Simulation summary

Crystal  Space group  Method  Volume of the unit cell (12 atoms) [Å³]  Volume per atom [Å³]
AlB5Sb6  P-62m  PBE+D3(BJ)  272.8  22.73